First-principles data

When cubic CaAg4Bi (No. 216) is calculated with HSE06, the volume of the unit cell (Z = 4) is 525.6 Å³. We ran PBEsol on tetragonal TiVPt6 (No. 123) and found that its cell volume V (8 atoms) is 117.0 Å³. When rhombohedral AgCu4PdSn2 (No. 160) is calculated with PBE, the cell volume V (hexagonal axes, Z = 3) is 383.9 Å³. We ran r2SCAN on trigonal Ta7Pb2C6 (No. 164) and found that its conventional cell volume is 213.8 Å³ and its number of atoms in the cell is 15. When monoclinic Ta4Os3Ru (No. 5) is calculated with r2SCAN, the unit-cell volume (Z = 2) is 257.1 Å³. We ran r2SCAN on tetragonal EuCmV2O8 (No. 119) and found that its conventional cell volume (24 atoms) is 338.4 Å³. We ran WC on fluorite-type AuGa2 and found that its unit cell volume (Z = 4) is 228.1 Å³ and its volume per atom is 19.01 Å³. We ran HSE06 on orthorhombic Ca2SbH (No. 63) and found that its volume of the conventional unit cell (16 atoms) is 386.6 Å³.